Simulation summary

Cu3Au-type MnPt3 by SCAN => magnetic moment 4.55 μB/formula unit
Lu2IrCrO8 (Cmmm) by vdW-DF-cx (remark: another spin order may be lower) => total spin moment 2.66 μB/formula unit
Mn3Ge (I4/mmm) by HSE => net magnetic moment 1.18 μB per formula unit
Ca(OH)2·H2O (C2/m) by r²SCAN+rVV10 => total magnetic moment 0.00 μB per formula unit
Ba3CaRh2O8 (P-3m1) by MS-PBEl (remark: another spin order may be lower) => net magnetic moment 2.00 μB per formula unit
CuAu7 (I4/mmm) by r²SCAN => net magnetic moment 0.00 μB/formula unit
Na7In2IO10 (C2/m) by r²SCAN => total magnetic moment 0.00 μB/formula unit
CsAlO2 (cesium aluminate) (Cmce) by r²SCAN+U => total magnetic moment per formula unit 0.00 μB
Y2ZrN2S2 (I4/mcm) by r²SCAN+rVV10 => total magnetic moment 0.00 μB per formula unit
LaInTe2 (Amm2) by HSE => magnetic moment 0.00 μB per formula unit
RuBe12 (I4/mmm) by GGA-PBE => net magnetic moment 0.00 μB/formula unit
Fe2Co3Pd2 (C2/m) by HISS (remark: doubtful: it relaxed to a cell whose proportions differ from the given one's by over 8%; another spin order may be lower) => net moment per formula unit 13.29 μB
In3S4 (P-43m) by r²SCAN+rVV10 => magnetic moment 0.00 μB per formula unit
LaAcFe2O6 (R-3) by r²SCAN+U => total magnetic moment 0.00 μB per formula unit
Cs2CaGeI6 (Amm2) by r²SCAN+rVV10 => magnetic moment 0.00 μB per formula unit
Li2SrPuCl8 (P2/m) by r²SCAN+rVV10 => magnetic moment 4.00 μB per formula unit
NiPd (P-3m1) by LDA (remark: another spin order may be lower) => magnetic moment 0.95 μB per formula unit
double perovskite Sr2ScTaO6 (P2_1/c) by GGA-PBE => magnetic moment 0.00 μB per formula unit
BaNpNbO6 (P-31c) by r²SCAN => magnetic moment 2.00 μB/formula unit
Mn2SSe (R-3m) by GGA-PBE => net magnetic moment 0.00 μB/formula unit
FeIr6Cu (P4/mmm) by BLYP (remark: another spin order may be lower) => net magnetic moment 3.45 μB per formula unit
NaBa3S3Cl (R3m) by r²SCAN => magnetic moment 0.00 μB/formula unit
Co23B6 (Fm-3m) by r²SCAN => net moment 34.58 μB/formula unit
BaAg3In3 (Pmmn) by r²SCAN => total spin moment 0.00 μB per formula unit